BaHg₂ZnS₄ in I222
functional: r2SCAN+rVV10
density: 6.11 g/cm^3
formation energy with respect to competing phases: 19 meV/atom
energy of cohesion: 3.20 eV atom⁻¹

TlFeF₄ in P4/mmm
functional: r²SCAN
max. atomic moment: 3.95 μ_B
μ_0M: 0.00 T
energy by which FM order is favored over the best competing order: -157 meV per magnetic atom

silver hexachloroplatinate in P3̄1m
functional: GGA-PBE
formation enthalpy: -0.5 eV atom⁻¹
observed: Ag2PtCl6 (Fm-3m): formation enthalpy = -527 kJ/mol, or -0.607 eV/atom (single crystal, 298 K)

TiCl₂F in I4₁md
functional: r2SCAN+U+rVV10
density: 2.51 g/cm^3
formation energy with respect to competing phases: 49 meV/atom